r2SCAN run on IrPt₂Al₂ in P-3m1 finished: unit-cell volume = 75.53 Å³, number of formula units Z = 1
r2SCAN+rVV10 run on MnNiPdSe6 in P312 (remark: not the ground state) finished: unit-cell volume (9 atoms) = 177.5 Å³